Calculated properties

According to r2SCAN+rVV10, amorphous 18.3Ta<sub>2</sub>O<sub>5</sub>–33.1HfO<sub>2</sub>–24.9TiO<sub>2</sub>–23.7GeO<sub>2</sub> (mol%) (remark: a learned potential made the glass) has a Cahill-Watson-Pohl minimum thermal conductivity at T = 300 K of 0.82 W/m·K, a high-T Cahill-Watson-Pohl minimum thermal conductivity of 0.89 W/m·K, a longitudinal speed of sound of 4.25 km/s and a shear wave velocity of 2.36 km/s. According to r2SCAN + SOC, mobile holes (h⁺) in SrCl<sub>2</sub>·6H<sub>2</sub>O in P321, trigonal has a thermoelectric power at 900 K and a carrier density of 1e+18 cm⁻³ of 795 μV/K, a thermoelectric power at 900 K and a carrier density of 1e+19 cm⁻³ of 596 μV/K, a thermoelectric power at 900 K and a carrier density of 1e+20 cm⁻³ of 398 μV/K and a thermoelectric power at 900 K and a carrier density of 1e+21 cm⁻³ of 200 μV/K. At the r2SCAN+U+rVV10 level, Tl<sub>3</sub>Mn<sub>2</sub>Cl<sub>7</sub> in I4/mmm, tetragonal shows a ΔE<sub>hull</sub> of 16 meV/atom, a ρ<sub>calc</sub> of 5.08 g/cc and a ΔE<sub>f</sub> with SOC of -1.362 eV/atom. According to r²SCAN, Nd<sub>3</sub>Tl<sub>5</sub> in Cmcm, orthorhombic has an incompressibility of 58 GPa. According to r²SCAN, Ag<sub>5</sub>Ge<sub>2</sub>O<sub>6</sub> in P-31m, trigonal has a real permittivity ε′ at 633 nm of 3.4 and a dielectric loss factor ε″ at 633 nm wavelength of 4.3. At the r2SCAN+rVV10 level, TiS (titanium(II) sulfide) in R3m, rhombohedral (remark: the magnetic order is undecided) shows a largest local moment of 0.50 Bohr magnetons, a magnetisation μ<sub>0M</sub> of 0.00 T, a modulus of the electron spin polarization P(E<sub>F</sub>) of 0.00 % and an energy gain of the FM state over the most stable alternative spin configuration of -2 meV per magnetic atom. According to r²SCAN, La<sub>2</sub>In<sub>3</sub>Si in Pmm2, orthorhombic has an absorptive part of the interband relative permittivity at 3 eV of 16 and an absorptive part of the interband relative permittivity at 5 eV of 7.7. At the r2SCAN+rVV10 level, Im-3m V (110)/P-3m1 Nd<sub>2</sub>O<sub>2</sub>Se (01-11) shows a shortest nearest-neighbour distance across the interface of 2.03 Å and an interface dipole Δ of 2.20 eV. At the MS0 level, Ta<sub>6</sub>AlGaP in P-6, hexagonal shows a mean density of states in a window of roughly ±0.2 eV centred on E<sub>F</sub> of 0.517 states/eV per atom. According to r²SCAN, Ba<sub>4</sub>Sm<sub>2</sub>Cu<sub>2</sub>O<sub>9</sub> in P-4n2, tetragonal has a conduction-band density-of-states effective mass of 9.1 m₀, an effective density of states in the conduction band at 300 K of 6.8e+20 cm^-3, an energy of the next same-spin conduction band above the lowest conduction band of 0.00 eV, a m<sub>h</sub>* of 1.1 m₀, a valence-band density-of-states effective mass of 5.7 m₀ and a hole effective density of states (Nv) at 300 K of 3.4e+20 cm^-3. At the r2SCAN+U level, MnAuF6 in C2/c shows a Curie–Weiss temperature of 79 K. According to HSE, MgB<sub>9</sub>N in R-3m, rhombohedral has a calculated energy gap of 2.37 eV. According to r²SCAN, Zr2CoSn2 in C2/m has a largest spin magnetic moment in an atom-centered sphere of 1.24 Bohr magnetons. At the r²SCAN level, Rb2Zn3O4 in C2/c shows a strongest infrared line wavenumber of 375 cm^-1, an integrated IR intensity (strongest peak) of 1043 km/mol, a sum of IR intensities of 3987 km/mol and a maximum polar-mode LO frequency ω<sub>LO</sub> of 575 cm^-1. According to HSE, C on As's site in Ba2Sr3As4 in P21/c (site 4e at 0.0 0.11 0.61) has a trap level E<sub>t</sub> − E<sub>v</sub> (+/0) of 0.63 eV, a donor ionization energy (+/0) of 0.66 eV, an acceptor ionization energy (0/-) of 1.03 eV and a trap depth E<sub>c</sub> − E<sub>t</sub> (0/-) of 0.26 eV. At the r²SCAN level, Sr<sub>2</sub>InSn<sub>2</sub> in P4/mnc, tetragonal shows a reflectance at 450 nm of 52 %, a reflectance at 550 nm of 50 %, a reflectance at 633 nm of 53 % and a reflectance at 650 nm of 54 %. At the r²SCAN level, ZrRu2O5 in Pmn21 shows a ρ<sub>calc</sub> of 6.71 g/cc, a formation energy ΔE<sub>cp</sub> relative to the most competing phases of 98 meV/atom, an energy of cohesion of 6.04 eV/atom and an electronic DOS g(E<sub>F</sub>) of 0.29 per eV per atom. At the r²SCAN level, Mg<sub>2</sub>In<sub>3</sub>Ga in Pmm2, orthorhombic shows an EFG V<sub>zz</sub> (Ga) of -4.83 ×10²¹ V/m², a η of the EFG at Ga of 0.24, a magnitude of C<sub>Q</sub>(Ga) of 20.0 MHz and a highest pure quadrupole resonance frequency of gallium of 10.1 MHz. According to r²SCAN, KAu(SeO<sub>4</sub>)<sub>2</sub> in C2/m, monoclinic has a ΔE<sub>hull</sub> of 0.0 meV/atom, an energy of cohesion of 3.46 eV/atom, a ρ<sub>calc</sub> of 4.81 g/cc and a ΔE<sub>f</sub> with SOC of -0.790 eV/atom. According to GGA-PBEsol, Hf2Cr3Pt in R-3m (remark: without LO-TO splitting) has a top zone-centre optical mode of 319 cm^-1. According to r2SCAN+rVV10, Ba5Ti4O11(O2)2 in C2/m has a magnetization M of 0.00 μB/atom. At the r²SCAN level, FeNi<sub>14</sub>Pd in Amm2, orthorhombic shows a Ni–Ni nearest-neighbor distance of 2.44 Å, a first-neighbor distance r(Fe–Ni) of 2.48 Å and a first-neighbor distance r(Ni–Pd) of 2.49 Å. At the r²SCAN level, CuAl<sub>7</sub> in Fm-3m, cubic (lattice parameters set to AgAl<sub>7</sub> values) shows a calculated energy gap of 0.00 eV. At the DD-r2SCANH level, Ge<sub>4</sub>Se<sub>3</sub>Te in Pm, monoclinic (uniaxial strain ε = -0.8% along [010]) shows a calculated minimum direct energy gap of 1.228 eV. At the PET-OMat-S (machine-learned potential) level, vanadium-site silver in A15 V<sub>3</sub>Au (substituted fraction x = 1/24) shows a ΔE<sub>sub</sub> of 1.09 eV. According to r2SCAN+rVV10, MnGaCr<sub>2</sub>Te<sub>6</sub> in R3, rhombohedral has an elastic tensor component C<sub>15</sub> of 2.6 GPa. At the PBEsol+DMFT level, Fe<sub>2</sub>Co<sub>3</sub>Ge in P-3m1, trigonal shows a long-time d-shell moment in the paramagnet (maximum over sites) of 2.579 Bohr magnetons and a max. d-shell μ<sub>inst</sub> of 2.779 Bohr magnetons. According to r²SCAN, Ti<sub>2</sub>SiN in P6<sub>3</sub>/mmc, hexagonal has a CIELAB lightness L* of 77, a color coordinate a* of -3, a colour coordinate b* of 1 and a C* (CIELAB color) of 3. At the r²SCAN level, Ba2RhGa3 in P63/mmc shows an average partial charge on barium by Bader partitioning of 1.11 e, an average partial charge on rhodium by Bader partitioning of -1.02 e and an average partial charge on gallium by Bader partitioning of -0.40 e. At the r2SCAN+rVV10 level, LiBaP in P-6m2 shows a magnitude of C<sub>Q</sub>(Ba) of 66.8 MHz, a highest pure quadrupole resonance frequency of barium of 33.4 MHz, an EFG V<sub>zz</sub> (P) of 1.00 ×10²¹ V/m² and a η of the EFG at P of 0.00. According to r2SCAN shifted to the HSE06 gap, Bi<sub>2</sub>(SO<sub>4</sub>)<sub>3</sub> (bismuth sulphate) in C2/c, monoclinic has a refractive index in the long-wavelength limit of 1.68, a high-frequency relative permittivity of 2.81, a n(589 nm) of 1.70, a zero-frequency electronic birefringence Δn(0) of 0.020, a birefringence at a wavelength of 589 nm of 0.021 and an Abbe number V<sub>d</sub> of 39. At the r2SCAN+D3(BJ) level, skippenite (Bi<sub>2</sub>Se<sub>2</sub>Te) (+0.75% (0001) biaxial strain) shows a relative change in the (0001) interplanar spacing of -0.842 %.